Calculations on Li15 Mn4 O13 P7 (P-42m) with HSE yield a cell volume (39 atoms) of 471.1 Å³.